[r²SCAN+U] LiCrV(P2O7)2 (No. 1): electrons per atom (filled shells, Cr 3d) = 4.0, band centre from the valence band top (filled shells, Cr 3d) = -2.22 eV, electrons per atom (filled shells, V 3d) = 2.9, band centre from the valence band top (filled shells, V 3d) = -3.78 eV, electrons per atom (filled shells, P 3p) = 1.1, band centre from the valence band top (filled shells, P 3p) = -6.27 eV
[r²SCAN+U] BaMn3O6 (No. 12): electrons per atom (filled shells, Ba 5p) = 5.9, band centre from the Fermi level (filled shells, Ba 5p) = -11.18 eV, electrons per atom (filled shells, Mn 3d) = 4.9, band centre from the Fermi level (filled shells, Mn 3d) = -4.48 eV, electrons per atom (filled shells, O 2p) = 5.1, band centre from the Fermi level (filled shells, O 2p) = -3.86 eV
[DFT (r2SCAN)] InZrSeS (No. 160): electrons per atom (filled shells, In 5s) = 1.7, band centre from the Fermi level (filled shells, In 5s) = -4.27 eV, electrons per atom (filled shells, In 5p) = 1.2, electrons per atom (filled shells, Zr 4d) = 2.8, electrons per atom (filled shells, Se 4p) = 4.5, band centre from the Fermi level (filled shells, Se 4p) = -3.60 eV
[DFT (r2SCAN)] InGa2Sn (No. 59): electrons per atom (filled shells, In 5s) = 1.2, band centre from the Fermi level (filled shells, In 5s) = -4.79 eV, electrons per atom (filled shells, In 5p) = 1.7, band centre from the Fermi level (filled shells, In 5p) = -3.77 eV, electrons per atom (filled shells, Ga 4s) = 1.2, band centre from the Fermi level (filled shells, Ga 4s) = -5.71 eV
[r²SCAN+U] AgMnV2O7 (No. 5): electrons per atom (filled shells, O 2p) = 4.8, band centre from the valence band top (filled shells, O 2p) = -3.74 eV
[DFT (r2SCAN)] Sr2Pd3Zn4Al (No. 115): electrons per atom (filled shells, Pd 4d) = 9.6, band centre from the Fermi level (filled shells, Pd 4d) = -3.02 eV, electrons per atom (filled shells, Zn 3d) = 10, band centre from the Fermi level (filled shells, Zn 3d) = -7.32 eV, electrons per atom (filled shells, Al 3p) = 2.9, band centre from the Fermi level (filled shells, Al 3p) = -2.55 eV
[DFT (r2SCAN)] Mg6Zn7 (No. 166): electrons per atom (filled shells, Zn 3d) = 10, band centre from the Fermi level (filled shells, Zn 3d) = -7.87 eV
[r²SCAN+U] Rb3TlPu2O9 (No. 164): electrons per atom (filled shells, Pu 6d) = 1.7, band centre from the valence band top (filled shells, Pu 6d) = -3.87 eV, electrons per atom (filled shells, Pu 5f) = 4.7, band centre from the valence band top (filled shells, Pu 5f) = -2.69 eV, electrons per atom (filled shells, O 2p) = 4.6, band centre from the valence band top (filled shells, O 2p) = -2.77 eV
[r²SCAN+rVV10] Hg3SiTe2F6 (No. 12): electrons per atom (filled shells, Te 5p) = 4.4, band centre from the valence band top (filled shells, Te 5p) = -1.72 eV, electrons per atom (filled shells, F 2p) = 5.7, band centre from the valence band top (filled shells, F 2p) = -3.20 eV
[r²SCAN+rVV10] Rb2Pu3Se6 (No. 12): electrons per atom (filled shells, Rb 4p) = 6.0, band centre from the Fermi level (filled shells, Rb 4p) = -11.30 eV, electrons per atom (filled shells, Pu 6d) = 2.1, electrons per atom (filled shells, Pu 5f) = 5.2, band centre from the Fermi level (filled shells, Pu 5f) = -1.22 eV, electrons per atom (filled shells, Se 4p) = 4.6
[DFT (r2SCAN)] YMgFe4 (No. 216): electrons per atom (filled shells, Y 4d) = 2.7, band centre from the Fermi level (filled shells, Y 4d) = -2.14 eV, electrons per atom (filled shells, Fe 3d) = 6.8, band centre from the Fermi level (filled shells, Fe 3d) = -2.37 eV
[DFT (r2SCAN)] Cu2HfTe2S (No. 12): electrons per atom (filled shells, Cu 3d) = 9.7, band centre from the valence band top (filled shells, Cu 3d) = -2.95 eV, electrons per atom (filled shells, Hf 5d) = 2.9, electrons per atom (filled shells, Te 5s) = 1.8, band centre from the valence band top (filled shells, Te 5s) = -11.92 eV, electrons per atom (filled shells, Te 5p) = 4.5
[DFT (r2SCAN)] Zr4PS5 (No. 12): electrons per atom (filled shells, Zr 4d) = 2.9, electrons per atom (filled shells, P 3p) = 3.8, band centre from the Fermi level (filled shells, P 3p) = -4.44 eV, electrons per atom (filled shells, S 3p) = 4.6, band centre from the Fermi level (filled shells, S 3p) = -3.84 eV
[DFT (r2SCAN)] Ni3In2Sn (No. 191): electrons per atom (filled shells, Sn 5s) = 1.5, band centre from the Fermi level (filled shells, Sn 5s) = -7.74 eV, electrons per atom (filled shells, Sn 5p) = 2.5, band centre from the Fermi level (filled shells, Sn 5p) = -3.67 eV
[DFT (r2SCAN)] Er6Zn23Ge (Fm-3m): electrons per atom (filled shells, Er 5d) = 2.9, band centre from the Fermi level (filled shells, Er 5d) = -2.20 eV, electrons per atom (filled shells, Zn 3d) = 10, band centre from the Fermi level (filled shells, Zn 3d) = -7.61 eV, electrons per atom (filled shells, Ge 4s) = 1.3, band centre from the Fermi level (filled shells, Ge 4s) = -8.23 eV
[r²SCAN+U] Ag4NiTeO6 (No. 2): electrons per atom (filled shells, Te 5p) = 1.3, band centre from the valence band top (filled shells, Te 5p) = -6.42 eV, electrons per atom (filled shells, O 2p) = 5.1, band centre from the valence band top (filled shells, O 2p) = -3.74 eV
[DFT (r2SCAN)] La4Sn2O (No. 11): electrons per atom (filled shells, Sn 5p) = 3.0, band centre from the Fermi level (filled shells, Sn 5p) = -1.59 eV, electrons per atom (filled shells, O 2p) = 4.6, band centre from the Fermi level (filled shells, O 2p) = -5.43 eV
[DFT (r2SCAN)] SrCaAgGe (No. 216): electrons per atom (filled shells, Ag 4d) = 9.9, band centre from the Fermi level (filled shells, Ag 4d) = -4.71 eV, electrons per atom (filled shells, Ge 4s) = 1.7, band centre from the Fermi level (filled shells, Ge 4s) = -7.70 eV, electrons per atom (filled shells, Ge 4p) = 4.0, band centre from the Fermi level (filled shells, Ge 4p) = -1.22 eV
[DFT (r2SCAN)] Lu(IO3)3 (No. 14): electrons per atom (filled shells, Lu 5d) = 1.2, band centre from the valence band top (filled shells, Lu 5d) = -3.25 eV, electrons per atom (filled shells, Lu 4f) = 14, band centre from the valence band top (filled shells, Lu 4f) = -1.81 eV, electrons per atom (filled shells, I 5p) = 2.2, band centre from the valence band top (filled shells, I 5p) = -4.91 eV
[DFT (r2SCAN)] CaYMgAl (F-43m): electrons per atom (filled shells, Y 4d) = 2.4, band centre from the Fermi level (filled shells, Y 4d) = -1.56 eV, electrons per atom (filled shells, Al 3p) = 3.1, band centre from the Fermi level (filled shells, Al 3p) = -1.67 eV
[DFT (r2SCAN)] Ti3Te2Se2 (No. 12): electrons per atom (filled shells, Se 4p) = 4.6, band centre from the Fermi level (filled shells, Se 4p) = -4.03 eV
[DFT (r2SCAN)] CaCu3In2 (No. 63): electrons per atom (filled shells, Cu 3d) = 9.8, band centre from the Fermi level (filled shells, Cu 3d) = -3.05 eV, electrons per atom (filled shells, In 5s) = 1.3, band centre from the Fermi level (filled shells, In 5s) = -5.80 eV, electrons per atom (filled shells, In 5p) = 2.7, band centre from the Fermi level (filled shells, In 5p) = -2.92 eV
[DFT (r2SCAN)] Sc6Ge2P3Se (No. 12): electrons per atom (filled shells, P 3p) = 4.1, band centre from the Fermi level (filled shells, P 3p) = -2.76 eV, electrons per atom (filled shells, Se 4p) = 4.7, band centre from the Fermi level (filled shells, Se 4p) = -4.13 eV
[DFT (r2SCAN)] Ni3Cu (No. 166): electrons per atom (filled shells, Ni 3d) = 8.9, band centre from the Fermi level (filled shells, Ni 3d) = -1.85 eV, electrons per atom (filled shells, Cu 3d) = 9.7, band centre from the Fermi level (filled shells, Cu 3d) = -2.97 eV